Computed values

[hybrid DFT (HSE06)] gold boride (AuB) [P4/nmm, #129]: unit cell volume = 48.98 Å³, number of formula units Z = 2
[rev-vdW-DF2] TiTe3 [P21/m]: cell volume (Z = 2) = 215.3 Å³
[DFT (r2SCAN)] Zn4CO [P1, #1]: cell volume = 661.4 Å³, number of formula units Z = 8, volume per atom = 13.78 Å³
[hybrid DFT (HSE06)] rubidium lithium tantalum oxide (RbLiTa2O6) [Pmm2, #25]: cell volume = 128.0 Å³, number of atoms in the cell = 10
[DFT (r2SCAN)] zirconium indium nitride (Zr4In2N) [I41/amd, #141]: unit cell volume = 547.4 Å³, number of atoms in the cell = 28
[DFT (r2SCAN)] yttrium silver selenide (YAgSe2) [P-3m1, #164]: volume of the conventional unit cell = 96.44 Å³, number of formula units Z = 1, volume per atom = 24.11 Å³
[DFT (PBEsol)] Sr2AlGeAs [P21/m, #11]: unit-cell volume (Z = 2) = 286.9 Å³
[hybrid DFT (HSE06)] Ba4As2S [Fd-3m, #227]: unit cell volume (Z = 8) = 2461 Å³
[DFT (r2SCAN)] U4FeGa12 intermetallic [Im-3m, #229]: unit cell volume (Z = 2) = 631.0 Å³
[WC] orthorhombic perovskite barium metatitanate: unit cell volume = 127.9 Å³, number of atoms in the cell = 10
[DFT (PBEsol)] La3Te2S [P-3m1, #164]: unit cell volume = 178.2 Å³, number of atoms in the cell = 6
[DFT (r2SCAN)] sodium bismuth telluride (NaBiTe2) [P4/mmm, #123]: conventional cell volume (Z = 1) = 127.3 Å³
[DFT (PBEsol)] cesium barium bromide (CsBaBr3) [Pnma, #62]: cell volume V = 798.5 Å³, number of formula units Z = 4, volume per atom = 39.92 Å³
[DFT (r2SCAN)] Pt2Cu2ZnGa2 [C2/m]: cell volume V (14 atoms) = 192.9 Å³
[DFT (r2SCAN)] zirconium niobium boride (ZrNbB4) [P6/mmm, #191]: conventional cell volume (Z = 1) = 58.38 Å³
[r²SCAN+D3(BJ)] W4S5Se3 [P3m1, #156]: cell volume = 226.5 Å³, number of formula units Z = 1, volume per atom = 18.88 Å³
[hybrid DFT (HSE06)] barium strontium oxide (Ba5SrO6) [C2/m, #12]: unit cell volume (Z = 2) = 491.5 Å³
[OFR2] ErMnCo4 intermetallic [F-43m, #216]: conventional cell volume = 316.6 Å³, number of atoms in the cell = 24
[hybrid DFT (HSE06)] sodium germanide (NaGe6) [Cmcm, #63]: volume of the unit cell = 626.0 Å³, number of atoms in the cell = 28
[PET-OMAD-S+D3(BJ) (machine-learned potential)] KGaGeS4 [I-4, #82]: unit-cell volume = 333.3 Å³, number of formula units Z = 2
[DFT (PBE)] GaAl2As2Sb [P3m1, #156]: unit cell volume (Z = 1) = 154.8 Å³, volume per atom = 25.80 Å³
[DFT (r2SCAN)] cesium tin mercury bromide (Cs2SnHgBr6) [R-3, #148]: unit cell volume (hexagonal axes, 30 atoms) = 1111 Å³
[DFT (PBE)] potassium lithium beryllium chloride (KLiBeCl4) [Ama2, #40]: unit cell volume (28 atoms) = 721.3 Å³, volume per atom = 25.76 Å³
[DFT (r2SCAN)] hafnium titanium oxide (Hf3TiO8) [P-1, #2]: unit cell volume (24 atoms) = 267.8 Å³